Calculated properties

orthorhombic Al4 Co1 Cu1 Y2 (space group No. 38) was studied in r²SCAN, where its energy above hull equals 14 meV/atom, its cohesive energy equals 4.42 eV/atom, its states at Fermi level equals 0.41 per eV per atom, its unenhanced Sommerfeld coefficient equals 7.76 mJ/(mol K²) and its density equals 4.73 g/cm³.

Within r2SCAN+U, orthorhombic Ba1 Mn2 O6 Tb1 (space group No. 65) is found to have an energy above hull of 50 meV/atom, a states at Fermi level of 0.12 per eV per atom, an unenhanced Sommerfeld coefficient of 2.8 mJ/(mol K²), a density of 7.20 g/cm³ and a net moment without 4f moments of 7 μB per formula unit.

Within r²SCAN, tetragonal ordered Hf3In0.5Al0.5 (space group No. 123) is found to have an energy above hull of 9 meV/atom, a cohesive energy of 5.73 eV/atom, a states at Fermi level of 0.73 per eV per atom, an unenhanced Sommerfeld coefficient of 6.88 mJ/(mol K²), a density of 12.08 g/cm³ and a formation energy with spin-orbit coupling of -0.212 eV/atom.

cubic Bi1 Ho1 Ni1 (space group No. 216) (element: Ni) was studied in r2SCAN, harmonic, at constant volume, where its harmonic heat capacity at 298 K by r2SCAN equals 72.6 J/(mol K).

tetragonal B2 Fe5 Ti2 W1 (space group No. 127) was studied in r²SCAN, where its energy above hull equals 161 meV/atom, its cohesive energy equals 5.54 eV/atom, its states at Fermi level equals 0.08 per eV per atom, its unenhanced Sommerfeld coefficient equals 1.8 mJ/(mol K²), its density equals 8.99 g/cm³ and its formation energy with spin-orbit coupling equals -0.238 eV/atom.

MgPd6Cu2 (space group P42/mnm) was studied in r²SCAN, where its energy above hull equals 25 meV/atom, its cohesive energy equals 4.04 eV/atom, its states at Fermi level equals 0.65 per eV per atom, its unenhanced Sommerfeld coefficient equals 13.77 mJ/(mol K²) and its density equals 10.21 g/cm³.

rhombohedral Ge2 Te3 (space group No. 166) was studied in r2SCAN+rVV10, where its energy above hull equals 47 meV/atom, its cohesive energy equals 3.13 eV/atom, its states at Fermi level equals 0.52 per eV per atom, its unenhanced Sommerfeld coefficient equals 6.20 mJ/(mol K²), its density equals 6.36 g/cm³ and its formation energy with spin-orbit coupling equals -0.008 eV/atom.

Within r2SCAN+rVV10, monoclinic Cu1 In2 Se4 (space group No. 12) is found to have an energy above hull of 74 meV/atom, a cohesive energy of 3.37 eV/atom, a states at Fermi level of 0.19 per eV per atom, an unenhanced Sommerfeld coefficient of 3.08 mJ/(mol K²) and a density of 6.15 g/cm³.

Within r²SCAN, monoclinic Al2 Ca3 Ge2 (space group No. 12) is found to have an energy above hull of 85 meV/atom, a cohesive energy of 3.55 eV/atom, a states at Fermi level of 0.31 per eV per atom, an unenhanced Sommerfeld coefficient of 5.11 mJ/(mol K²) and a density of 3.02 g/cm³.

melt-quenched amorphous Al2TiO5 was studied in r2SCAN+rVV10 (remark: a learned potential made the glass), where its vibrational entropy at 300 K equals 1.72 k_B per atom and its zero-point energy equals 85.5 meV/atom.

rhombohedral Mo2 N3 V1 (space group No. 155) was studied in GGA-PBEsol, where its mean linear thermal expansion coefficient at 300 K equals 5.430 10⁻⁶/K, its mean Grüneisen parameter at 300 K equals 1.828, its heat capacity at constant pressure at 300 K equals 113.88 J/(mol K) and its entropy at 298.15 K equals 90.42 J/(mol K).

tetragonal Hf1 Nb1 O4 (space group No. 119) was studied in PBEsol+DMFT, where its electronic heat capacity coefficient γ equals 36.684 mJ/(mol K²).

Ba3SrMg4F16 (space group Cm) was studied in r²SCAN, where its isochoric heat capacity (50 K) equals 108 J/(mol K), its isochoric heat capacity (100 K) equals 262 J/(mol K), its isochoric heat capacity (200 K) equals 444 J/(mol K), its isochoric heat capacity (298 K) equals 516 J/(mol K), its isochoric heat capacity (600 K) equals 576 J/(mol K) and its isochoric heat capacity (1000 K) equals 590 J/(mol K).

Within r2SCAN+rVV10, triclinic Ga1 In1 S1 Se3 Zn1 (space group No. 1) is found to have a vibrational entropy (50 K) of 35.0 J/(mol K), a vibrational entropy (100 K) of 92.4 J/(mol K), a vibrational entropy (200 K) of 184.8 J/(mol K), a vibrational entropy (298 K) of 247.8 J/(mol K), a vibrational entropy (600 K) of 366.1 J/(mol K) and a vibrational entropy (1000 K) of 454.3 J/(mol K).

Within r²SCAN, tetragonal Ba2 Pd5 Sb1 (space group No. 107) is found to have an energy above hull of 76 meV/atom, a cohesive energy of 4.02 eV/atom, a states at Fermi level of 0.48 per eV per atom, an unenhanced Sommerfeld coefficient of 8.96 mJ/(mol K²), a density of 7.73 g/cm³ and a formation energy with spin-orbit coupling of -0.624 eV/atom.

Within r²SCAN, tetragonal Al2 In1 Y5 (space group No. 140) is found to have an energy above hull of 0.0 meV/atom, a cohesive energy of 4.22 eV/atom, a states at Fermi level of 0.58 per eV per atom, an unenhanced Sommerfeld coefficient of 10.96 mJ/(mol K²) and a density of 4.56 g/cm³.